Simulation summary

Calculations on MnGeO4 (I41md) with r²SCAN yield a spin-spiral stabilization energy relative to the most stable collinear configuration of 2.6 meV per magnetic atom, a real-space periodicity of the spiral magnetic order of 12 angstrom, a spin-spiral turn angle between the closest neighbors that turn, measured from collinear alignment of 44 degrees and a twist rate of the spin spiral of 305 ° per nm.

With r2SCAN+U, we obtain for NiPdCl4 (P2/m) a spin-spiral stabilization energy relative to the most stable collinear configuration of 0.5 meV per magnetic atom, a twist rate of the spin spiral of 129 ° per nm, a real-space periodicity of the spiral magnetic order of 28 angstrom and a spin-spiral turn angle between the closest neighbors that turn, measured from collinear alignment of 40 degrees.